DFT (r2SCAN) gives Pb<sub>2</sub>O<sub>3</sub> (P-31m) a unit cell volume of 254.6 Å³ and a number of atoms in the cell of 10.
hybrid DFT (HSE06) predicts that B2 PdIn has a unit cell volume of 34.99 Å³ and a number of atoms in the cell of 2.